Compound & Symmetry & Theory & Remark & Result \\
\hline
Ag3BO3 (silver orthoborate) & R32 & r2SCAN+rVV10 & - & total magnetic moment 0.00 μB/formula unit \\
AlCa3As3 & Pnma & r2SCAN+rVV10 & - & net moment 0.00 μB/formula unit \\
V4NiSr5O14 & P1 & r2SCAN & another spin order may be lower & net moment per formula unit 6.0 μB \\
Ti2Eu2O5S2 & I4/mmm & r2SCAN & the magnetic order is undecided & total spin moment per formula unit 12.00 μB \\
BiMgLi2 & Fm-3m & r2SCAN+rVV10 & - & net magnetic moment per formula unit 0.00 μB \\
Ti4TaC4 & I4/m & r2SCAN & - & net moment 0.00 μB/formula unit \\
MnBr3 (manganese tribromide) & R3 & r2SCAN+U+rVV10 & - & magnetic moment 4.0 μB/formula unit \\
Pt3NiFeY & P-6m2 & PBEsol & - & total magnetic moment 2.72 μB per formula unit \\
K2CdSnS4 & C2 & PBEsol & - & total magnetic moment 0.00 μB per formula unit \\
(S4)(AsF6)2 & P-1 & r2SCAN+D4 & - & net magnetic moment 0.00 μB/formula unit \\
Ir13Co5Mn2 & P4/mmm & r2SCAN & - & magnetic moment 0.00 μB/formula unit \\
Rb2CeCuCl8 & P-1 & r2SCAN+U+rVV10 & - & magnetic moment per formula unit 0.00 μB \\